First-principles data

vdW-DF-cx run on ZnWO₄ (No. 13) finished: shear modulus of a randomly oriented polycrystal = 55.6 GPa, Young's modulus (isotropic average) = 149 GPa, Poisson's ratio (polycrystalline average) = 0.340, elastic stiffness coefficient c11 = 228 GPa, elastic stiffness coefficient c12 = 112 GPa, elastic stiffness coefficient c13 = 120 GPa